Calculated properties

With hybrid DFT (HSE06), we obtain for Pb2NaRbSbAs (Cm) a unit cell volume of 831.4 Å³ and a number of formula units Z of 4. With DFT (r2SCAN), we obtain for V3Hf4Mg4N11 (C2/m) a volume of the conventional unit cell (44 atoms) of 460.2 Å³.